YInI₆ (C2) / PET-OMAD-S+D3(BJ) (machine-learned potential) / unit cell volume (16 atoms): 581.1 Å³
Ta3MnRu4C2 (P4/mbm) / PBE / unit cell volume: 257.8 Å³ / number of formula units Z: 2
TlPbTe₂F₂ (P4mm) / r2SCAN+rVV10 / unit cell volume (6 atoms): 162.0 Å³
Ta₃Ru₂W (P4/mmm) / PBEsol / unit cell volume: 95.09 Å³ / number of atoms in the cell: 6
pyrite-type OsS2 (Pa-3) / r²SCAN / unit cell volume: 179.8 Å³ / number of atoms in the cell: 12
AuSO4 (I-4) / MACE-MPA-0 (machine-learned potential) / unit cell volume (Z = 2): 177.4 Å³
RbKSnBr₄ (I4mm) / r2SCAN+rVV10 / unit cell volume (14 atoms): 551.5 Å³
mazorite (barium phosphate) / r²SCAN / unit cell volume (hexagonal axes): 574.5 Å³ / number of atoms in the cell: 39
Ga₂NP (R3m) / PET-OMAD-S (machine-learned potential) / unit cell volume (hexagonal axes, 12 atoms): 185.8 Å³ / volume per atom: 15.48 Å³
AgMoO₂(AsO₄) (Pna2₁) / r2SCAN+rVV10 / unit cell volume: 466.9 Å³ / number of formula units Z: 4
BiSb3S6 (R3m) / PET-OMAD-S+D3(BJ) (machine-learned potential) / unit cell volume (hexagonal axes): 682.2 Å³ / number of atoms in the cell: 30
Ge₂Sb₂S₅ (Cm) / PBEsol / unit cell volume (Z = 2): 405.7 Å³
Sr₂C₂At (C2/c) / r2SCAN+rVV10 / unit cell volume (20 atoms): 529.2 Å³ / volume per atom: 26.46 Å³
SnSiGe₂ (P3m1) / PBE / unit cell volume: 103.1 Å³ / number of formula units Z: 1 / volume per atom: 25.77 Å³
hafnium pyrovanadate (HfV₂O₇) (Pa-3) / r2SCAN+U / unit cell volume: 699.2 Å³ / number of atoms in the cell: 40 / volume per atom: 17.48 Å³
ordered Mg₀.₂₅Hg₀.₇₅S (P-43m) / HISS / unit cell volume: 197.2 Å³ / number of atoms in the cell: 8 / volume per atom: 24.65 Å³